Simulation summary

MgRhPt2B in P4/mmm
functional: DFT (r2SCAN)
α_s (opaque sample): 41 %
visible transmittance T_vis at a film thickness of 10 nm: 15 %
spectral width of the hyperbolic regime: 0.00 eV
⟨ε_2^inter⟩ (800–2500 nm): 35

Cd2ZnAs6 in F222, temperature: 900, bands: hse06, carriers: holes, doping: 19
functional: AMSET without the carriers' screening of phonons (r2SCAN's bands fitted to HSE06's, with spin-orbit coupling)
S (AMSET, p = 10¹⁹ cm⁻³, T = 900 K): 504 μV K⁻¹
p-type PF_max (AMSET, 900 K): 27.0 μW/(cm K²)
AMSET best-axis power factor S²σ at optimal hole doping at 900 K: 33.3 μW/(cm K²)
best-to-worst-axis S²σ ratio at 900 K from AMSET, at the hole concentration that maximises the best-axis S²σ: 1.6
figure of merit zT at 900 K and optimal hole doping, using an assumed value of κ_l: 1.45

Zr₂YbF₁₁ in Ibam, no. 72
functional: DFT (r2SCAN)
⟨q_Bader⟩(Yb): 2.42 e
⟨q_Bader⟩(Zr): 2.93 e
⟨q_Bader⟩(F): -0.75 e

BaGdO3 in R-3c
functional: DFT (r2SCAN)
formation energy per atom: -2.94 eV atom⁻¹

MgHf2C in P63/mmc
functional: DFT (r2SCAN)
Fermi-level DOS including spin-orbit effects: 0.55 per eV per atom
E_coh (SOC): 5.88 eV atom⁻¹

ScY₃Na₄S₈ in R-3m, no. 166
functional: DFT (r2SCAN)
hole effective mass in the ab plane: 0.69 m_0
m_h* (∥ c): 3.7 m_0

Pt₃Se₈ in R-3, no. 148
functional: hybrid DFT (HSE06)
average DOS within approximately ±0.4 eV of the Fermi level: 0.298 states/eV per atom

PdIr₂Nb₃ in P4/mmm, no. 123
functional: DFT (r2SCAN)
Nb 4d PDOS at E_F (states/eV/Nb atom): 1.01
Ir 5d PDOS at E_F (states/eV/Ir atom): 0.45
Pd 4d PDOS at E_F (states/eV/Pd atom): 0.23